YSi/BAs(001) contact
functional: r2SCAN
interface energy per unit area: 0.181 J/m2

intermetallic Y4CoPt3 (space group Pmm2, orthorhombic)
functional: r2SCAN
enthalpy of formation: -1.00 eV atom⁻¹

La2MgO6Si (space group R-3, rhombohedral), biaxially strained by -3.6% in the (0001) plane, cell otherwise fixed
functional: PBEsol
conduction-band effective mass: 0.59 m₀

TiGe (titanium germanide) (space group Cmcm, orthorhombic)
functional: PBEsol
wavenumber of the lowest-lying optical phonon at the Brillouin zone centre (negative if imaginary): 107.0 1/cm

BaCa2OSb2Sr (space group I4mm, tetragonal), (001)-plane biaxial strain: -3.6%
functional: r2SCAN
average volume per atom: 28.0 A^3/atom

monoclinic O2Zr, copper interstitial defect
functional: DD-RSH-CAM
remark: further charges may be stable
zero-phonon line energy E_ZPL for capture of a hole by the defect with charge +1: 3.85 eV
reorganization energy for hole capture by the q = +1 defect: 1.99 eV
average vibrational quantum for hole capture by a center of charge +1: 46 meV
classical barrier height E_b for nonradiative h⁺ capture at q = +1: 0.44 eV
peak emission energy E_em for hole capture at charge +1 (if radiative): 1.86 eV
emission linewidth at 300 K for hole capture by the +1 charge state: 0.85 eV

cubic Ag(100) deposited on cubic HfPdSn(100)
functional: r2SCAN+rVV10
d_min (film–substrate): 2.68 Å
potential step due to the interface dipole: 0.305 eV

Ba2N2O11Ti6 (space group Cm, monoclinic)
functional: r2SCAN
shear modulus G: 73.9 GPa
modulus of elasticity in tension: 189 GPa
Poisson ratio (ν): 0.28
theoretical density: 4.71 g/cm3
bulk modulus −V(∂P/∂V): 140 GPa
universal elastic anisotropy index: 0.49

ordered Cd2SnS1.5Se1.5 (space group Cm, monoclinic)
functional: PBEsol
K_0: 67 GPa

P21/m Bi2In4S9(001) on F-43m GaSb(110)
functional: r2SCAN+rVV10 with HSE06 band edges
valence band discontinuity ΔE_v (positive if higher in Bi2In4S9): -1.96 eV

BeCdO4Si (space group I-4, tetragonal)
functional: r2SCAN
enthalpy of formation: -2.57 eV atom⁻¹

Rb2KNpO4 (space group C2/m)
functional: r2SCAN
hull distance: 0.0 meV per atom
cohesive energy per atom: 4.71 eV atom⁻¹
theoretical density: 5.76 g/cm3
ΔE_f with SOC: -2.467 eV atom⁻¹

MoCdInF6 (molybdenum cadmium indium fluoride) (space group P312, trigonal)
functional: PBEsol+DMFT
largest screened d-shell local moment in the paramagnetic phase: 2.874 μB
largest instantaneous d-electron local moment: 2.969 μB

Co2CuO8P2 (space group P-1, triclinic)
functional: r2SCAN+U
elastic tensor component C44: 49.5 GPa
elastic tensor component C55: 41.4 GPa
elastic tensor component C66: 60.1 GPa
elastic tensor component C14: -18.3 GPa
elastic tensor component C15: 27.4 GPa
elastic tensor component C16: -3.2 GPa

K3Zn2F7 (space group I4/mmm)
functional: r2SCAN with spin–orbit coupling
valence-band spin splitting Δ_v: 0.00 meV
spin-splitting parameter α of the valence band: 0.00 eV Å
SOC-induced conduction-band spin splitting: 0.00 meV
conduction-band spin-splitting coefficient α: 0.00 eV Å

intermetallic Mn2FeAl (space group F-43m, cubic), neutral manganese antisite on the iron site, calculated in a cell of 32 atoms
functional: r2SCAN
remark: doubtful: a reported test of magnetic order or of stability may not show what is said of it
M_tot per cell: 74.38 μB
highest spin magnetic moment among all atomic sites: 3.610 μB

ordered AlAs0.5Sb0.5 (space group P-4m2, tetragonal)
functional: WC
conduction-band effective mass: 0.14 m₀

intermetallic Sr2ZrPt4Sn3 (space group P-4m2, tetragonal)
functional: r2SCAN
calculated band gap including spin-orbit coupling: 0.00 eV

intermetallic Cu2ZnIn (space group P4/mmm, tetragonal)
functional: r2SCAN
ε_1 at 633 nm: -15
Im(ε) at 633 nm: 36

In2Te3 (indium telluride) (space group P6_1, hexagonal)
functional: r2SCAN+rVV10
hull distance: 25 meV per atom
cohesive energy per atom: 2.96 eV atom⁻¹
theoretical density: 5.66 g/cm3
ΔE_f with SOC: -0.391 eV atom⁻¹
observed: In2Te3 (F-43m): cohesive energy = 2.72 eV per atom (heats of formation), formation enthalpy = -47 kcal/mol (298 K); In2Te3 (fcc, F-43m): density = 5.78 g/cm³

Zr2Ni2Sn (space group Cmmm), +0.75% biaxial strain in the (010) plane
functional: SevenNet-l3i5 (machine-learned potential)
wavenumber of the lowest-lying optical phonon at the Brillouin zone centre (negative if imaginary): 61.70 1/cm

La5Ru3Al2 (space group I213)
functional: r2SCAN
density of states at the Fermi energy: 0.64 per eV per atom

Fd-3m LuIr2(100) on Im-3m Nb(100)
functional: r2SCAN+rVV10
ideal work of separation: 5.15 J/m2
d_min (film–substrate): 2.56 Å
contact potential across the interface: 1.28 eV

CsSe3Te (space group P2_1/c, monoclinic), cesium vacancy defect, growth conditions most conducive to defect formation
functional: r2SCAN+rVV10 with HSE06 band edges
defect formation energy E^f for a mid-gap Fermi level: 0.06 eV

F11OV4 (space group P1, triclinic)
functional: r2SCAN+U
conduction-band effective mass: 14.00 m₀

ordered Rb0.5Li0.5HgCl3 (space group R-3, rhombohedral)
functional: r2SCAN+rVV10
hull distance: 47 meV per atom
cohesive energy per atom: 2.55 eV atom⁻¹
theoretical density: 3.99 g/cm3
ΔE_f with SOC: -1.364 eV atom⁻¹

intermetallic Sr4MgGa3 (space group Pmm2, orthorhombic)
functional: r2SCAN
per-atom electron population of the occupied Ga(4s) states: 1.5
occupied Ga 4s band center relative to the Fermi level: -5.80 eV
per-atom electron population of the occupied Ga(4p) states: 3.0
occupied Ga 4p band center relative to the Fermi level: -1.30 eV

O8P2PbRu (space group C2/m, monoclinic)
functional: r2SCAN shifted to the HSE06 gap
calculated absorption onset relative to the band gap: 0.13 eV
E_onset (direct absorption, α = 10/μm): 2.30 eV
linear absorption coefficient (direct transitions, 589 nm): 0.11 per μm
ideal solar cell efficiency for a 0.5 μm thick absorber with direct absorption only: 14.9 %

monoclinic BaMo2O9Te
functional: r2SCAN
enthalpy of formation: -2.15 eV atom⁻¹

HfSb (hafnium antimonide) (space group P2_13, cubic)
functional: r2SCAN
remark: without LO-TO splitting
highest Γ-point phonon frequency: 194 1/cm

Rb2HfH6 (rubidium hafnium hydride) (space group Ama2, orthorhombic)
functional: r2SCAN
effective mass of holes in the a direction: 1.0 m₀
m_h* (∥ b): 1.3 m₀
effective mass of holes in the c direction: 3.8 m₀

BaMnO3 (barium manganese oxide) (space group P-6m2, hexagonal)
functional: r2SCAN+U shifted to the HSE06 gap
n(E ⊥ c) at 589 nm: 2.32
refractive index along the c axis at 589 nm: 2.51